{"compound": "K₄Si₂₃", "space_group": "Pm-3n", "method": "r2SCAN", "average Bader volume per K atom [Å^3]": 19.0, "average Bader volume per Si atom [Å^3]": 20.4}
{"compound": "tiemannite (mercury selenide)", "method": "sX-LDA", "computed band gap [eV]": 0.00, "observed": "band gap 0.0 eV (zero-gap material)"}
{"compound": "TiNb₃B₄", "space_group": "Cm", "method": "r2SCAN+SOC", "DOS near E_F (about ±0.2 eV) [states/eV per atom]": 0.268}
{"compound": "Mo₂P₃", "space_group": "P-6m2", "method": "r2SCAN", "mean atoms-in-molecules (AIM) charge on Mo [e]": 0.87, "mean atoms-in-molecules (AIM) charge on P [e]": -0.58}
{"compound": "SrMgPtGa2", "space_group": "Imm2", "method": "r2SCAN", "computed band gap [eV]": 0.00}
{"compound": "Ba₂OTe", "space_group": "P4/nmm", "method": "r2SCAN+rVV10", "ρ_calc [g/cm³]": 5.48, "signed distance to the hull of all other phases (positive above) [meV/atom]": -47, "cohesive energy per atom [eV atom⁻¹]": 4.97}
{"compound": "AgMgPO₄", "space_group": "P-1", "method": "r2SCAN", "stiffness coefficient c45 [GPa]": -4.1, "stiffness coefficient c46 [GPa]": -2.7, "stiffness coefficient c56 [GPa]": 4.8}
{"compound": "HfCoB₄", "space_group": "Pbam", "method": "r2SCAN", "L* (CIELAB colour)": 72, "CIELAB a* (+ red, − green)": 2, "b* coordinate in CIELAB colour space": 6, "CIELAB chroma C*": 6}
{"compound": "LiCa3OsO6", "space_group": "R-3c", "method": "HSE06", "E_form [eV atom⁻¹]": -2.34}
{"compound": "CaCO3", "space_group": "P-1", "system": "(10-1) surface, ending in 2 O over C", "method": "r2SCAN", "O surface-atom displacement along the outward normal, referenced to the slab center [Å]": -0.15}
{"compound": "Sr₂HfTcO₆", "space_group": "Fm-3m", "method": "r2SCAN", "energy above the hull (EAH) [meV/atom]": 20, "cohesive energy per atom [eV atom⁻¹]": 6.35, "ρ_calc [g/cm³]": 6.89, "ΔE_f with SOC [eV atom⁻¹]": -3.019}
{"compound": "BaMgFeF₇", "space_group": "P2₁/c", "method": "r2SCAN+U", "E_form [eV atom⁻¹]": -3.50}
{"compound": "V₃MoS₅Se₃", "space_group": "P3m1", "method": "HSE06+D3(BJ)", "E_form [eV atom⁻¹]": -1.01}
{"compound": "CaCrF₄", "space_group": "I4/mcm", "method": "r2SCAN", "E_form [eV atom⁻¹]": -3.50}
{"compound": "film of Pt₂B(10-10) on CuGaSe₂(103)", "method": "r2SCAN+rVV10", "shortest nearest-neighbour distance across the interface [Å]": 2.01, "interface dipole [eV]": 0.38}
{"compound": "Hf₈Zn₂C₃N₃", "space_group": "P-3m1", "method": "r2SCAN", "interband ε_2 at 0.5 eV": 52, "interband ε_2 at 0.75 eV": 42, "interband ε_2 at 1 eV": 41, "interband ε_2 at 1.25 eV": 24, "interband ε_2 at 1.5 eV": 21, "interband ε_2 at 2 eV": 16}
{"compound": "Ta₂Nb₃O₁₂", "space_group": "Pbcn", "method": "r2SCAN", "average Bader volume per Ta atom [Å^3]": 9.3, "average Bader volume per Nb atom [Å^3]": 12.4, "average Bader volume per O atom [Å^3]": 18.4}
{"compound": "Ni₂TiTe₃", "space_group": "P2₁/m", "method": "HSE06", "computed band gap [eV]": 0.00}
{"compound": "Cs4La3PuS8", "space_group": "R-3m", "method": "r2SCAN+rVV10", "energy above the hull (EAH) [meV/atom]": 4, "cohesive energy per atom [eV atom⁻¹]": 4.89, "ρ_calc [g/cm³]": 4.73, "ΔE_f with SOC [eV atom⁻¹]": -2.127}
{"compound": "Y₃Cu₃Al₈", "space_group": "Immm", "method": "r2SCAN", "bulk resistivity times mean free path along the axis where the product is largest [×10⁻¹⁶ Ω m²]": 35.7}
{"compound": "LiInSn₂Cl₆", "space_group": "R3", "system": "119Sn Mössbauer spectroscopy", "method": "r2SCAN+rVV10", "mean IS (vs. CaSnO₃ or SnO₂) [mm/s]": 3.91}
{"compound": "Sr₅Ca₃Te₈", "space_group": "R-3m", "system": "at 300 K", "method": "r2SCAN+rVV10", "third-order anharmonic force in classically sampled thermal configurations as a percent of the harmonic force": 20, "Γ_4ph as a percentage of Γ_total for heat-carrying phonons": 10}
{"compound": "La₂Ir₂Cu", "space_group": "Immm", "method": "r2SCAN", "average Bader volume per La atom [Å^3]": 21.0, "average Bader volume per Ir atom [Å^3]": 24.4, "average Bader volume per Cu atom [Å^3]": 16.1}
{"compound": "(10-1) Y₄CuTe₂Se surface", "space_group": "P2/m", "system": "Y₂CuTe-terminated, with Y beneath", "method": "r2SCAN+rVV10", "work function φ [eV]": 3.68}